1. Cs₂Li₂ThTe₄ (space group C2/m, monoclinic): r2SCAN+rVV10 splitting of the top two valence bands 0.01 eV
2. R-Nb2O5 (space group C2/m), (100) surface, ending in O over NbO: r2SCAN meta-GGA displacement of surface oxygen atoms away from the middle of the slab -0.10 Å
3. CaY₂Sn₂ (space group P4/mbm, tetragonal): HSE06 hybrid DFT calculated VBM–CBM gap 0.00 eV
4. SrTiF₆ (space group R-3m, rhombohedral): r2SCAN meta-GGA electron density-of-states effective mass 15 m₀, effective conduction band density of states (300 K) 1.5e+21 cm⁻³, energy separation to the next conduction band 0.00 eV, effective mass of a hole (m*h) 2.9 m₀, mdh* 3.6 m₀, effective DOS Nv (T = 300 K) 1.7e+20 cm⁻³
5. PdSeO3 (space group C2/m), holes: HSE06 + SOC max. power factor/τ (T = 300 K) 11 ×10¹⁰ W/(m K² s), max. power factor/τ (T = 600 K) 22 ×10¹⁰ W/(m K² s), max. power factor/τ (T = 900 K) 32 ×10¹⁰ W/(m K² s)
6. Sb₂AsS₂ (space group C2/m, monoclinic): HSE06 + SOC intrinsic conductivity per relaxation time σ/τ at 300 K along the least conductive axis 5.9e-06 ×10¹⁸ per Ω m s, intrinsic conductivity per relaxation time σ/τ at 600 K along the least conductive axis 0.0052 ×10¹⁸ per Ω m s, intrinsic conductivity per relaxation time σ/τ at 900 K along the least conductive axis 0.068 ×10¹⁸ per Ω m s
7. Zr3NiSi3 (space group C2/m): r2SCAN meta-GGA ρ × λ (worst axis) 28.0 ×10⁻¹⁶ Ω m²
8. C10H10CdCl2N2 (space group P21/c): r2SCAN+rVV10 average net Bader charge per N atom -1.33 e, average net Bader charge per H atom 0.09 e, average net Bader charge per Cd atom 1.23 e, average net Bader charge per C atom 0.19 e, average net Bader charge per Cl atom -0.69 e
9. Au₃Zn (space group P-6m2, hexagonal): HSEsol density of electronic states g(E) within roughly 0.2 eV on either side of the Fermi level 0.279 states/eV per atom, average Fermi velocity 10.97 10⁵ m/s
10. Li₂PaSe₃ (space group Immm, orthorhombic): r2SCAN meta-GGA energy above the convex hull 0.0 meV per atom, cohesive energy (E_coh) 4.41 eV atom⁻¹, density 5.72 g cm⁻³, formation energy with SOC -1.559 eV atom⁻¹
11. amorphous 75.7GeO₂-8.1Ta₂O₅-16.2ZnO (mol%): r2SCAN with HSE06's shift (remark: a learned potential made the glass) calculated optical gap E_opt from Tauc extrapolation 4.62 eV, n (λ = 633 nm) 1.776
12. fcc Al(111)/monoclinic InTaO₄(110) interface: r2SCAN+rVV10 shortest film–substrate distance 1.86 Å, dipole potential step across the interface 0.69 eV